First-principles data

crystal, space group, method, bulk modulus B [GPa]
cubic SrBaNaO₆At, "F-43m, cubic", PBEsol, 83